| compound | space group | functional | result |
|---|---|---|---|
| Cd3SSe2 | Cm | PET-MAD-S 1.6 (machine-learned potential) | conventional cell volume (24 atoms) 662.7 Å³; volume per atom 27.61 Å³ |
| hexagonal Ga5Hf14Sc2C10Br | #194 | DFT (r2SCAN) | conventional cell volume (64 atoms) 983.0 Å³ |
| triclinic AlInS2 | #2 | DFT (r2SCAN) | conventional cell volume 198.1 Å³; number of formula units Z 2 |
| tetragonal BaGe2 | #131 | DFT (r2SCAN) | conventional cell volume (Z = 4) 340.2 Å³; volume per atom 28.35 Å³ |
| KGaTe2 | I-42d | hybrid DFT (HSE06) | conventional cell volume (16 atoms) 592.0 Å³ |
| monoclinic CrTiLi2S4 | #10 | DFT (r2SCAN) | conventional cell volume 130.0 Å³; number of formula units Z 1; volume per atom 16.25 Å³ |
| fluorite-type SnO2 | #225 | revPBE | conventional cell volume 142.1 Å³; number of atoms in the cell 12; volume per atom 11.84 Å³ |
| trigonal ZrLaPO6 | #149 | r²SCAN+D3(BJ)-ATM | conventional cell volume (Z = 1) 114.2 Å³; volume per atom 12.69 Å³ |